Simulation summary

With AMSET without the carriers' screening of phonons (r2SCAN's bands fitted to HSE06's, with spin-orbit coupling), we obtain for the zinc gallium aluminum oxide ZnGaAlO4 (Imma) a μe (AMSET, 600 K) of 38 cm2/V·s, a maximum n-type power factor at 600 K (AMSET) of 1.9 μW/(cm K²), a S (AMSET, ne = 10¹⁹ cm⁻³, T = 600 K) of -202 μV K⁻¹, a peak n-type ZT at 600 K with an assumed lattice thermal conductivity of 0.10, an electron mobility μe at 600 K along the second-highest-mobility axis (AMSET) of 36 cm2/V·s and a polar optical phonon scattering rate of electrons in the pure crystal at 600 K of 136.8 per ps.
Calculations on the tungsten iron silicide WFeSi (F-43m) with AMSET without the carriers' screening of phonons (r2SCAN's bands fitted to HSE06's, with spin-orbit coupling) yield a μe (AMSET, 600 K) of 468 cm2/V·s, a maximum n-type power factor at 600 K (AMSET) of 52.3 μW/(cm K²), a S (AMSET, ne = 10¹⁹ cm⁻³, T = 600 K) of -254 μV K⁻¹, a peak n-type ZT at 600 K with an assumed lattice thermal conductivity of 1.37, an electron mobility μe at 600 K along the second-highest-mobility axis (AMSET) of 468 cm2/V·s and a polar optical phonon scattering rate of electrons in the pure crystal at 600 K of 18.6 per ps.
Calculations on MgZnSe2 (Pmn21) with AMSET without the carriers' screening of phonons (r2SCAN's bands fitted to HSE06's, with spin-orbit coupling) yield a μe (AMSET, 600 K) of 85 cm2/V·s, a maximum n-type power factor at 600 K (AMSET) of 3.4 μW/(cm K²), a S (AMSET, ne = 10¹⁹ cm⁻³, T = 600 K) of -177 μV K⁻¹, a peak n-type ZT at 600 K with an assumed lattice thermal conductivity of 0.17, an electron mobility μe at 600 K along the second-highest-mobility axis (AMSET) of 83 cm2/V·s and a polar optical phonon scattering rate of electrons in the pure crystal at 600 K of 107.5 per ps.